DFT results

vdW-DF3-opt1 predicts that PbSn2HgTe4 (P2/m) has a volume per atom of 31.0 Å³ per atom.
HSE06 gives CaCuSn (No. 129) a DOS within ~0.2 eV of EF of 0.433 states/eV per atom.
r2SCAN with HSE06 band edges gives Ta₃Ca on amorphous Al₂O₃ (remark: a learned potential made the glass; doubtful) a hole injection barrier of 5.107 eV.
r2SCAN+U predicts that Na₃V(BO₃)(PO₄) (No. 11) has a Curie–Weiss temperature of -1.7 K.
r2SCAN + SOC predicts that electrons in Ba2ZnSi2O7 (C2/c) has a (PF/τ)_max (300 K) of 2.7 ×10¹⁰ W/(m K² s), a (PF/τ)_max (600 K) of 7.5 ×10¹⁰ W/(m K² s) and a (PF/τ)_max (900 K) of 13 ×10¹⁰ W/(m K² s).
r²SCAN gives ScAlSi₂ (No. 119) a K0 of 101 GPa.
r²SCAN gives Co3RhBi4 (P-3m1) a magnetization M of 0.59 μB per atom.
r²SCAN predicts that the (131) surface of LaNi₄Pt (No. 65) has a surface energy per unit area of 1.82 J/m².
r2SCAN+rVV10 gives TiSe3 (P21/m) (remark: without LO-TO splitting) a highest optical phonon frequency at Γ of 336 cm⁻¹.
MACE-MPA-0 (machine-learned potential) predicts that Li₂MgC₂O₆ (No. 148) has a heat of formation of -2.11 eV per atom.
r²SCAN gives ordered RuGa₀.₅Al₀.₅ (No. 123) a L* of 60, a CIELAB a* (+ red, − green) of 17, a b* (CIELAB color) of -14 and a chroma (C*ab) of 22.
r²SCAN gives Fe₄Pt₅Al (No. 123) an average Bader volume per Fe atom of 10.2 Å^3, an average Bader volume per Pt atom of 18.9 Å^3 and an average Bader volume per Al atom of 4.4 Å^3.